DFT results

| Formula | Space group | Method | Remark | Result |
|---|---|---|---|---|
| spinel CdFe2O4 | - | PBE | - | total magnetic moment 0.00 μB/formula unit |
| MnHf3S8 | R-3m | r²SCAN+rVV10 | - | total spin moment 0.00 μB per formula unit |
| Co4AgIr | P4/mmm, #123 | PBEsol+SOC | another spin order may be lower | net moment 6.52 μB/formula unit |
| Ba16Zr3Ti12MoO48 | Cm, #8 | r2SCAN | - | total spin moment 0.00 μB per formula unit |
| Na2ThBr4Cl2 | P4_2/mnm, #136 | r2SCAN | - | magnetic moment 0.00 μB per formula unit |
| PtCo4Ni3 | Pmm2, #25 | HISS | doubtful: the cells may be in different spin or electronic states, so their differences needn't come from the stated change; another spin order may be lower | net moment per formula unit 10.79 μB |
| Ti2TaC3 | Cmmm | r2SCAN | - | net magnetic moment 0.00 μB per formula unit |
| MnAu6Ag2 | C2/m, #12 | r2SCAN | - | magnetic moment 4.45 μB/formula unit |
| Ra3ClF5 | R3m, #160 | r2SCAN | - | magnetic moment 0.00 μB per formula unit |
| SrCaMgP2 | Cmc2_1, #36 | r²SCAN+rVV10 | - | total magnetic moment 0.00 μB/formula unit |
| Ti2MnVPt4 | Cmmm, #65 | PBEsol | doubtful; another spin order may be lower | magnetic moment 2.41 μB per formula unit |
| NdBr2F | P63/mmc | r²SCAN+rVV10 | 4f moments left out | magnetic moment 0.00 μB/formula unit |
| ReAlGe | P4/nmm, #129 | r²SCAN+rVV10 | - | magnetic moment 0.00 μB per formula unit |
| VMo8Fe | R3m, #160 | r2SCAN | - | magnetic moment per formula unit 2.20 μB |
| Fe2SnSi | P-6m2, #187 | PBEsol | another spin order may be lower | magnetic moment per formula unit 2.14 μB |
| Ag2FeBr4 | Cmmm, #65 | PBEsol+SOC | another spin order may be lower | magnetic moment per formula unit 4.00 μB |
| Na3BaBiO5 | C2/m, #12 | r²SCAN+rVV10 | - | net moment m per formula unit 0.00 Bohr magnetons |
| alpha-SnSe | - | rev-vdW-DF2 | - | magnetic moment per formula unit 0.00 μB |
| Ba2In2O5 | Pbam, #55 | r²SCAN+U | - | magnetic moment per formula unit 0.00 μB |
| HgGa2Te4 | P-42c, #112 | r2SCAN | - | net moment 0.00 μB/formula unit |
| BaVNiAs2 | I-4m2 | PBEsol+SOC | another spin order may be lower | total magnetic moment per formula unit 1.03 μB |
| Mg2Ru3O8 | C2/m, #12 | HSEsol | other calculations of this phase find no net moment | net moment m per formula unit 4.00 Bohr magnetons |
| MnPt4Co3Ni | Imm2, #44 | PBEsol | another spin order may be lower | total magnetic moment 10.13 μB/formula unit |
| Hf2MoCr3 | R-3m, #166 | optB88-vdW | - | M_tot 0.00 μB per formula unit |
| BaGdPt2 | Pmn21 | r2SCAN | - | net moment per formula unit 7.31 μB |
| Cu7Al3 | C2/m, #12 | r2SCAN | - | total spin moment 0.00 μB/formula unit |
| TbSF | P4/nmm, #129 | LDA | other calculations of this phase find no net moment | M_tot 6.0 μB per formula unit |
| LiV2O4 | Imma, #74 | r²SCAN+U | - | total magnetic moment 3.00 μB per formula unit |
| TiO(SO4) | Pna2_1, #33 | r2SCAN | - | total magnetic moment 0.00 μB/formula unit |
| Na2ThTi3O9 | Pnma, #62 | r2SCAN | - | total spin moment 0.00 μB per formula unit |
| Mn3Ni8Cu2Ga3 | Pmmm, #47 | r2SCAN | - | magnetic moment per formula unit 14.41 μB |
| CdCuO2 | R3m, #160 | r2SCAN | another spin order may be lower | total magnetic moment 1.01 μB per formula unit |